DFT results

CuBeSi (F-43m), spin-orbit: if heavy by linear response in r²SCAN → electron-phonon coupling λ 0.66
Ti4C3 (No. 65), spin-orbit: if heavy by linear response in r²SCAN → electron-phonon coupling λ 0.32